Computed values

1. Th2COSe in P3m1: r²SCAN volume of the unit cell (5 atoms) 103.8 Å³, volume per atom 20.75 Å³